Calculations on orthorhombic Pt₂GeSi (space group Pmn2₁) with DFT-PBEsol yield a volume of the unit cell (8 atoms) of 124.2 Å³ and a volume per atom of 15.53 Å³. With r2SCAN+rVV10, we obtain for monoclinic GaBa₄LiSb₄ (space group P2₁) a unit cell volume of 741.4 Å³ and a number of atoms in the cell of 20. With PET-OMat-S (machine-learned potential), we obtain for rhombohedral Li₄BaAs₂ (space group R-3m) a unit cell volume (hexagonal axes) of 439.2 Å³ and a number of formula units Z of 3. Calculations on tetragonal CuCo₄ (space group I4/m) with DFT-r2SCAN yield a unit cell volume of 109.1 Å³ and a number of atoms in the cell of 10. Calculations on V3Mo (space group Immm) with DFT-r2SCAN yield a unit-cell volume (Z = 2) of 110.5 Å³. Calculations on tetragonal AuSc₂LiO₂Te₂ (space group P-4m2) with DFT-PBEsol yield a unit cell volume of 139.0 Å³ and a number of formula units Z of 1. With r2SCAN+rVV10, we obtain for orthorhombic Sn₂InNi₃ (space group Cmmm) a unit cell volume of 201.6 Å³ and a number of formula units Z of 2. With optB86b-vdW, we obtain for stannite Cu2CdSiTe4 (space group I-42m) a unit cell volume (16 atoms) of 449.8 Å³.